First-principles data

MACE-MPA-0 (machine-learned potential) run on CaCdC2O6 [R-3] finished: unit cell volume (hexagonal axes) = 370.8 Å³, number of atoms in the cell = 30
DFT-PBEsol run on Zr2Ni [I4/mcm] finished: unit cell volume = 212.3 Å³, number of atoms in the cell = 12
DFT-PBEsol run on AgH2OCl [Cmcm] finished: unit cell volume = 527.8 Å³, number of formula units Z = 8
r2SCAN+U run on La2CoPtO6 [P21/c] finished: unit cell volume = 252.6 Å³, number of atoms in the cell = 20, volume per atom = 12.63 Å³
DFT-r2SCAN run on Cs2PtC2 [P-3m1] finished: unit cell volume (5 atoms) = 146.2 Å³, volume per atom = 29.24 Å³
SG4 run on LuCuBi2 [P4/nmm] finished: unit cell volume (Z = 2) = 184.8 Å³, volume per atom = 23.10 Å³
PET-OMAD-S (machine-learned potential) run on RuCuTi2 [P4/mmm] finished: unit cell volume = 56.32 Å³, number of atoms in the cell = 4
DFT-PBE run on FeHf2Ta3O13 [Cm] finished: unit cell volume (38 atoms) = 535.0 Å³